Task: estimate the HSE06 result for a F interstitial defect neighboring Ga substituting for Si in 4H-silicon carbide.
Answer: (0/-2) defect level above the top of the valence band 1.37 eV and (0/-2) defect level below the bottom of the conduction band 1.77 eV